First-principles data

DFT-r2SCAN run on Ti2Rh3Zn in P4/mmm, No. 123 finished: EFG V_zz (Ti) = 1.42 ×10²¹ V/m², electric field gradient asymmetry η at the titanium nucleus = 0.00, absolute value of eQV_zz/h at the titanium nucleus = 8.46 MHz, highest nuclear quadrupole resonance frequency of titanium = 1.81 MHz, EFG V_zz (Zn) = -0.97 ×10²¹ V/m², electric field gradient asymmetry η at the zinc nucleus = 0.00
DFT-r2SCAN run on Cs2RbRuF6 in Fm-3m, No. 225 finished: EFG V_zz (F) = 10.6 ×10²¹ V/m², electric field gradient asymmetry η at the fluorine nucleus = 0.00
r2SCAN+rVV10 run on CsCeHgBr6 in P312, No. 149 finished: EFG V_zz (Cs) = -2.70 ×10²¹ V/m², electric field gradient asymmetry η at the cesium nucleus = 0.00, absolute value of eQV_zz/h at the cesium nucleus = 0.224 MHz, highest nuclear quadrupole resonance frequency of cesium = 0.048 MHz, EFG V_zz (Br) = 14.6 ×10²¹ V/m², electric field gradient asymmetry η at the bromine nucleus = 0.69
r2SCAN+rVV10 run on C33H33Fe3MoO3P3 in R3, No. 146 finished: EFG V_zz (Mo) = -1.16 ×10²¹ V/m², electric field gradient asymmetry η at the molybdenum nucleus = 0.00, absolute value of eQV_zz/h at the molybdenum nucleus = 0.619 MHz, highest nuclear quadrupole resonance frequency of molybdenum = 0.186 MHz, EFG V_zz (Fe) = 11.4 ×10²¹ V/m², electric field gradient asymmetry η at the iron nucleus = 0.10
r2SCAN+rVV10 run on ZrGeTe3Se in Cmc21, No. 36 finished: EFG V_zz (Zr) = -3.34 ×10²¹ V/m², electric field gradient asymmetry η at the zirconium nucleus = 0.07, absolute value of eQV_zz/h at the zirconium nucleus = 14.2 MHz, highest nuclear quadrupole resonance frequency of zirconium = 4.26 MHz, EFG V_zz (Ge) = -11.9 ×10²¹ V/m², electric field gradient asymmetry η at the germanium nucleus = 0.11
DFT-r2SCAN run on Hf2MnAl3 in R-3m, No. 166 finished: EFG V_zz (Hf) = 2.18 ×10²¹ V/m², electric field gradient asymmetry η at the hafnium nucleus = 0.03, absolute value of eQV_zz/h at the hafnium nucleus = 178 MHz, highest nuclear quadrupole resonance frequency of hafnium = 38.1 MHz, EFG V_zz (Mn) = 0.94 ×10²¹ V/m², electric field gradient asymmetry η at the manganese nucleus = 0.24
DFT-r2SCAN run on LaYMn2Si2 in P4mm, No. 99 finished: EFG V_zz (La) = 1.75 ×10²¹ V/m², electric field gradient asymmetry η at the lanthanum nucleus = 0.00, absolute value of eQV_zz/h at the lanthanum nucleus = 8.74 MHz, highest nuclear quadrupole resonance frequency of lanthanum = 1.87 MHz, EFG V_zz (Y) = 1.98 ×10²¹ V/m², electric field gradient asymmetry η at the yttrium nucleus = 0.00
DFT-r2SCAN run on RbPaAs2O6 in R-3 finished: EFG V_zz (As) = -24.5 ×10²¹ V/m², electric field gradient asymmetry η at the arsenic nucleus = 0.00, absolute value of eQV_zz/h at the arsenic nucleus = 184 MHz, highest nuclear quadrupole resonance frequency of arsenic = 92.0 MHz, EFG V_zz (O) = 9.12 ×10²¹ V/m², electric field gradient asymmetry η at the oxygen nucleus = 0.14
DFT-r2SCAN run on Ti5NbIn4 in P4/mmm, No. 123 finished: EFG V_zz (Nb) = 7.30 ×10²¹ V/m², electric field gradient asymmetry η at the niobium nucleus = 0.00, absolute value of eQV_zz/h at the niobium nucleus = 56.5 MHz, highest nuclear quadrupole resonance frequency of niobium = 9.42 MHz
DFT-r2SCAN run on AgMn2S4 in P2/m, No. 10 finished: EFG V_zz (Ag) = -5.07 ×10²¹ V/m², electric field gradient asymmetry η at the silver nucleus = 0.51
DFT-r2SCAN run on La2Y3S4 in C2/m, No. 12 finished: EFG V_zz (La) = -2.10 ×10²¹ V/m², electric field gradient asymmetry η at the lanthanum nucleus = 0.63, absolute value of eQV_zz/h at the lanthanum nucleus = 10.5 MHz, highest nuclear quadrupole resonance frequency of lanthanum = 2.14 MHz
DFT-r2SCAN run on YNiRuSi2 in I-4m2 finished: EFG V_zz (Y) = -2.92 ×10²¹ V/m², electric field gradient asymmetry η at the yttrium nucleus = 0.00, EFG V_zz (Ni) = -1.53 ×10²¹ V/m², electric field gradient asymmetry η at the nickel nucleus = 0.00, absolute value of eQV_zz/h at the nickel nucleus = 6.00 MHz, highest nuclear quadrupole resonance frequency of nickel = 3.00 MHz